DFT results

Calculations on hexagonal MgPt₃Ga₂ [P6/mmm] with r²SCAN yield a density of states at the Fermi level of 0.23 per eV per atom.

With r²SCAN, we obtain for tetragonal Y₃MgIn₂ [P4/mmm] a density of states at the Fermi level of 0.55 per eV per atom.

With r²SCAN, we obtain for orthorhombic CaNiSi₂ [Cmcm] a density of states at the Fermi level of 0.39 per eV per atom.

With r2SCAN+rVV10, we obtain for monoclinic Ag₄Br₂Cl₂F [C2/m] a density of states at the Fermi level of 0.73 per eV per atom.

With r²SCAN, we obtain for rhombohedral Zr₃Ni₈Al [R3m] a density of states at the Fermi level of 0.70 per eV per atom.

With r²SCAN, we obtain for monoclinic V₂Rh₆Ir [C2/m] a density of states at the Fermi level of 0.99 per eV per atom.

With r²SCAN, we obtain for La2Au3Ge [Pmm2] a density of states at the Fermi level of 0.53 per eV per atom.

Calculations on tetragonal Y₂MgIr₃Ga₄ [P-4m2] with r²SCAN yield a density of states at the Fermi level of 0.51 per eV per atom.

With r2SCAN+rVV10, we obtain for rhombohedral La₈As₃Te₄S [R-3m] a density of states at the Fermi level of 0.40 per eV per atom.

Calculations on hexagonal Sc₃Ni₂Ag₃ [P-62m] with r²SCAN yield a density of states at the Fermi level of 0.78 per eV per atom.

Calculations on tetragonal RuCuSn₄ [I4/mcm] with r²SCAN yield a density of states at the Fermi level of 0.44 per eV per atom.

With r²SCAN, we obtain for Rb3Pt2O6 [R-3] a density of states at the Fermi level of 0.20 per eV per atom.

With r2SCAN+U, we obtain for tetragonal Mg₆ZnCrO₈ [P4/mmm] a density of states at the Fermi level of 0.057 per eV per atom.

With r²SCAN, we obtain for ZrSb [P213] a density of states at the Fermi level of 0.44 per eV per atom.

With r2SCAN+rVV10, we obtain for Ca3LaTe4 [I4/mmm] a density of states at the Fermi level of 0.29 per eV per atom.

With r2SCAN+rVV10, we obtain for tetragonal VTe₄ [P4/nbm] a density of states at the Fermi level of 0.20 per eV per atom.